Computed values

Calculations on In4Se3S2 (space group C2/m) with r2SCAN+rVV10 yield a vib. free energy (50 K) of 24 meV per atom, a vib. free energy (100 K) of 18 meV per atom, a vib. free energy (200 K) of -6 meV per atom, a vib. free energy (298 K) of -42 meV per atom, a vib. free energy (600 K) of -196 meV per atom and a vib. free energy (1000 K) of -459 meV per atom.